monoclinic InPd6Pt [C2/m]
functional: r²SCAN
bare conduction-electron plasma energy E_p: 4.12 eV
localized surface plasmon resonance quality factor −ε_1/ε_2 at 633 nm: 0.72
solar absorptivity of the opaque material: 29 %
luminous transmittance of a 10 nm thick film: 25 %
mean ε2 over 800–2500 nm (interband only, no Drude term): 55

C32H30S2 [P-1]
functional: r2SCAN+rVV10
per-atom electron population of the occupied C(2p) states: 3.1
per-atom electron population of the occupied H(1s) states: 0.7
centroid of the occupied H 1s PDOS (E_VBM = 0): -6.06 eV
per-atom electron population of the occupied S(3p) states: 4.1
centroid of the occupied S 3p PDOS (E_VBM = 0): -3.03 eV

rhombohedral As2Ba2O8Sr [R-3m]
functional: r²SCAN
V_zz(Ba): -11.1 ×10²¹ V/m²
Ba quadrupolar asymmetry parameter η_Q: 0.00
abs(C_Q) for Ba: 63.4 MHz
highest nuclear quadrupole resonance frequency of barium: 31.7 MHz
V_zz(Sr): -9.63 ×10²¹ V/m²
Sr quadrupolar asymmetry parameter η_Q: 0.00

rhombohedral Gd6IrO12 [R-3], (10-11) surface, O-terminated, with O and Gd beneath
functional: r²SCAN
sphere-integrated magnetisation of the outermost gadolinium atoms: 6.74 μ_B
sphere-integrated magnetisation of the outermost iridium atoms: 1.14 μ_B

monoclinic Ir3Sr2Zn9 [C2/c]
functional: r²SCAN
V_zz(Sr): -4.06 ×10²¹ V/m²
Sr quadrupolar asymmetry parameter η_Q: 0.65
abs(C_Q) for Sr: 29.9 MHz
highest nuclear quadrupole resonance frequency of strontium: 4.81 MHz

orthorhombic F7FrLa2 [Cmmm]
functional: r²SCAN
electron band mass: 0.60 m_0

RbP3O8 [P-3]
functional: r2SCAN + spin-orbit coupling
SOC-induced valence-band spin splitting: 0.00 meV
k-linear spin-splitting coefficient of the valence band: 0.00 eV Å
CB spin splitting: 0.00 meV
k-linear conduction-band spin-splitting coefficient: 0.00 eV Å

monoclinic AlF5Mg [C2/c]
functional: r²SCAN
formation energy per atom: -3.82 eV/atom

monoclinic GaO4Ru [P2_1/c]
functional: r²SCAN
Néel temperature: 242 K
mean-field ordering temperature: 419 K
T_CW: -460 K
bandwidth of the spin-wave dispersion: 97 meV
maximum magnon velocity: 40 km s⁻¹
slowest magnon speed: 9.4 km s⁻¹

orthorhombic NbPt2RuTa2 [Pmma]
functional: r²SCAN
average atomic basin volume of tantalum from Bader analysis: 13.4 Å3
average atomic basin volume of niobium from Bader analysis: 13.5 Å3
average atomic basin volume of ruthenium from Bader analysis: 17.4 Å3
average atomic basin volume of platinum from Bader analysis: 19.6 Å3

monoclinic Cu2HgIn2S5 [Cm], point defect Hg_In, 2a position (0.79, 0, 0.81), optimal growth conditions for forming this defect
functional: r2SCAN with HSE06 band edges
energy of defect formation with the Fermi level at the gap centre: 0.17 eV

tetragonal AcLaO2Te [I4mm]
functional: r²SCAN
mass-specific isochoric heat capacity at 298 K: 0.213 J g⁻¹ K⁻¹